{"formula": "o-TbMnO3", "xc": "r2SCAN+U and HSE06", "band center of the strongest IR absorption [1/cm]": 372, "IR intensity of the most intense mode [km/mol]": 690, "total intensity of the IR-active modes [km/mol]": 4168, "frequency of the highest polar LO mode [1/cm]": 703}
{"formula": "rhombohedral Ba2NF", "sg": "No. 166", "xc": "r²SCAN", "band center of the strongest IR absorption [1/cm]": 53, "IR intensity of the most intense mode [km/mol]": 1998, "total intensity of the IR-active modes [km/mol]": 3352, "frequency of the highest polar LO mode [1/cm]": 436}
{"formula": "1T-ZrSe2", "xc": "r2SCAN+rVV10 and r2SCAN", "band center of the strongest IR absorption [1/cm]": 113, "IR intensity of the most intense mode [km/mol]": 1711, "total intensity of the IR-active modes [km/mol]": 1774, "frequency of the highest polar LO mode [1/cm]": 264}
{"formula": "monoclinic Cu2ZrTeSeS", "sg": "No. 12", "xc": "r²SCAN", "band center of the strongest IR absorption [1/cm]": 283, "IR intensity of the most intense mode [km/mol]": 697, "total intensity of the IR-active modes [km/mol]": 1255, "frequency of the highest polar LO mode [1/cm]": 327}
{"formula": "triclinic Zn2MnSbO6", "sg": "No. 1", "xc": "r2SCAN+U and HSE06", "band center of the strongest IR absorption [1/cm]": 606, "IR intensity of the most intense mode [km/mol]": 964, "total intensity of the IR-active modes [km/mol]": 7656, "frequency of the highest polar LO mode [1/cm]": 754}
{"formula": "tetragonal Y2GeMoO8", "sg": "No. 82", "xc": "r²SCAN", "band center of the strongest IR absorption [1/cm]": 774, "IR intensity of the most intense mode [km/mol]": 2628, "total intensity of the IR-active modes [km/mol]": 10895, "frequency of the highest polar LO mode [1/cm]": 885}
{"formula": "orthorhombic Gd2Ti2O7", "sg": "No. 36", "xc": "r2SCAN and HSE06", "band center of the strongest IR absorption [1/cm]": 293, "IR intensity of the most intense mode [km/mol]": 1656, "total intensity of the IR-active modes [km/mol]": 14117, "frequency of the highest polar LO mode [1/cm]": 889}
{"formula": "monoclinic Gd3(BO3)2F3", "sg": "No. 15", "xc": "r2SCAN and HSE06", "band center of the strongest IR absorption [1/cm]": 1295, "IR intensity of the most intense mode [km/mol]": 2565, "total intensity of the IR-active modes [km/mol]": 9608, "frequency of the highest polar LO mode [1/cm]": 1402}
{"formula": "cubic Ba4TiP4", "sg": "No. 218", "xc": "r2SCAN+rVV10 and r2SCAN", "band center of the strongest IR absorption [1/cm]": 136, "IR intensity of the most intense mode [km/mol]": 2233, "total intensity of the IR-active modes [km/mol]": 5557, "frequency of the highest polar LO mode [1/cm]": 395}
{"formula": "monoclinic CsCrP2S7", "sg": "No. 5", "xc": "r2SCAN and HSE06", "band center of the strongest IR absorption [1/cm]": 590, "IR intensity of the most intense mode [km/mol]": 844, "total intensity of the IR-active modes [km/mol]": 3827, "frequency of the highest polar LO mode [1/cm]": 622}
{"formula": "orthorhombic BiMoO4", "sg": "No. 30", "xc": "r2SCAN+U and HSE06", "band center of the strongest IR absorption [1/cm]": 550, "IR intensity of the most intense mode [km/mol]": 1833, "total intensity of the IR-active modes [km/mol]": 10043, "frequency of the highest polar LO mode [1/cm]": 795}
{"formula": "orthorhombic InAsS3", "sg": "No. 62", "xc": "r2SCAN+rVV10 and r2SCAN", "band center of the strongest IR absorption [1/cm]": 153, "IR intensity of the most intense mode [km/mol]": 820, "total intensity of the IR-active modes [km/mol]": 2228, "frequency of the highest polar LO mode [1/cm]": 366}